First-principles data

crystal, symmetry, system, functional, result
Mg2SiGeO6, R3, -, HSE06@PBE, theoretical band gap 6.54 eV
Ga3 Sr1, "Cmcm, orthorhombic", "wavelength: 633, thickness: 10", r2SCAN+rVV10, least plasma energy over polarisations 2.13 eV; reflectance at 633 nm 58 %; plasmonic quality −ε1/ε2 at 633 nm 0.00; lightness L* 80; redness a* -1; yellowness b* 3